{"compound": "CaRu2SiGe", "space_group": "I4mm", "method": "SCAN", "electronic density of states near the Fermi level (within about 0.4 eV) [states/eV per atom]": 0.416}
{"compound": "Ca1 Cu1 Sb1", "space_group": "P63/mmc, #194", "system": "neutral H interstitial defect (H(i)), supercell size: 24 atoms", "method": "GGA-PBEsol", "remark": "doubtful: the average over energy may be far from the value at the Fermi level itself, and can even change the other way", "electronic density of states near the Fermi level (within about 0.4 eV) [states/eV per atom]": 0.172}
{"compound": "B4 Hf1 N4 Sn7", "space_group": "Cm, #8", "method": "TPSS", "electronic density of states near the Fermi level (within about 0.4 eV) [states/eV per atom]": 0.243}
{"compound": "S1 Se7 V2 W2", "space_group": "P3m1, #156", "method": "r2SCAN+D3(BJ)", "electronic density of states near the Fermi level (within about 0.4 eV) [states/eV per atom]": 0.216, "electron spin polarization in an energy window around E_F [%]": -23.19, "largest single-site spin moment (m_max) [μB]": 1.099}
{"compound": "Ba2 Ge2 Rh1 Ru1", "space_group": "P-4m2, #115", "method": "HSEsol", "electronic density of states near the Fermi level (within about 0.4 eV) [states/eV per atom]": 0.475}
{"compound": "Nb1 Se1 Si1", "space_group": "P4/nmm, #129", "system": "Si-site As (As(Si)), 1-in-8 replacement", "method": "HSE06+D3(BJ)", "electronic density of states near the Fermi level (within about 0.4 eV) [states/eV per atom]": 0.339}
{"compound": "Co1 Ge4 Ni1", "space_group": "Fmmm, #69", "method": "DFT-LDA", "electronic density of states near the Fermi level (within about 0.4 eV) [states/eV per atom]": 0.399}
{"compound": "In1 Ni3 Sn2", "space_group": "Cmmm, #65", "method": "r2SCAN+rVV10", "electronic density of states near the Fermi level (within about 0.4 eV) [states/eV per atom]": 0.391}
{"compound": "Ce1 In1 Pt1", "space_group": "P-62m, #189", "method": "HISS", "remark": "doubtful: the average over energy may be far from the value at the Fermi level itself, and can even change the other way", "electronic density of states near the Fermi level (within about 0.4 eV) [states/eV per atom]": 0.735}
{"compound": "C1 Ge2 Si1", "space_group": "Pm, #6", "system": "Si-site Ga (Ga(Si)) (next to 3 C), 1-in-6 replacement", "method": "GFN1-xTB (tight binding)", "electronic density of states near the Fermi level (within about 0.4 eV) [states/eV per atom]": 0.164}
{"compound": "Ti3AlC2", "space_group": "P63/mmc", "system": "+4.5% shear strain between [1-100] and [0001]", "method": "r²SCAN", "electronic density of states near the Fermi level (within about 0.4 eV) [states/eV per atom]": 0.300, "E_strain [meV atom⁻¹]": 10.18, "tangential stress [GPa]": 5.661}
{"compound": "Ba6 N6 O1 Os2", "space_group": "R-3, #148", "method": "r2SCAN+D3(BJ)", "electronic density of states near the Fermi level (within about 0.4 eV) [states/eV per atom]": 0.331, "electron spin polarization in an energy window around E_F [%]": 61.62, "largest single-site spin moment (m_max) [μB]": 0.458}
{"compound": "PtNi3", "space_group": "R-3m", "method": "r2SCAN+rVV10", "electronic density of states near the Fermi level (within about 0.4 eV) [states/eV per atom]": 1.122, "electron spin polarization in an energy window around E_F [%]": -71.77, "largest single-site spin moment (m_max) [μB]": 0.899}
{"compound": "Cd2 La5 Sn1", "space_group": "I4/mcm, #140", "system": "(001) in-plane biaxial strain of -2.4%", "method": "r²SCAN", "electronic density of states near the Fermi level (within about 0.4 eV) [states/eV per atom]": 1.248, "E_strain [meV atom⁻¹]": 7.652, "⟨σ_∥⟩ (tension positive) [GPa]": -1.462}
{"compound": "Au4InSn2Sb", "space_group": "Pmm2", "method": "HSE", "electronic density of states near the Fermi level (within about 0.4 eV) [states/eV per atom]": 0.350}
{"compound": "As6 Hg6 Ra1 Sr2", "space_group": "P-31m, #162", "system": "using the RaSr2Cd6As6 cell parameters", "method": "MS0", "electronic density of states near the Fermi level (within about 0.4 eV) [states/eV per atom]": 0.086}
{"compound": "Sc6Al2N", "space_group": "Fm-3m", "system": "Ga substituting for Al, 1 in 8", "method": "GGA-PBEsol", "electronic density of states near the Fermi level (within about 0.4 eV) [states/eV per atom]": 0.803}
{"compound": "Ba2 In1 Sr1", "space_group": "P4/mmm, #123", "method": "r²SCAN", "electronic density of states near the Fermi level (within about 0.4 eV) [states/eV per atom]": 0.988}
{"compound": "Nb1 Ru3", "space_group": "P63/mmc, #194", "method": "DFT-LDA", "electronic density of states near the Fermi level (within about 0.4 eV) [states/eV per atom]": 1.169}
{"compound": "Co6HfGe4", "space_group": "P-6m2", "method": "HISS", "electronic density of states near the Fermi level (within about 0.4 eV) [states/eV per atom]": 0.208}
{"compound": "C3 N1 Si2 Ti8", "space_group": "Cm, #8", "method": "AM05", "electronic density of states near the Fermi level (within about 0.4 eV) [states/eV per atom]": 0.487}
{"compound": "Al9 Cu4 Ni2", "space_group": "P-3m1, #164", "system": "Cu-site Co (Co(Cu)) (next to 8 Al and 3 Ni), 1-in-12 replacement", "method": "vdW-DF2", "electronic density of states near the Fermi level (within about 0.4 eV) [states/eV per atom]": 0.247}
{"compound": "Ca2 Ga4 In1 Pt3", "space_group": "C222, #21", "method": "r²SCAN", "electronic density of states near the Fermi level (within about 0.4 eV) [states/eV per atom]": 0.426}
{"compound": "Hf2CTe", "space_group": "R3m", "method": "HSE03", "electronic density of states near the Fermi level (within about 0.4 eV) [states/eV per atom]": 0.154}